Computed values

r²SCAN gives monoclinic Dy2O3 (C2/m) a specific heat at 300 K of 0.277 J/(g K).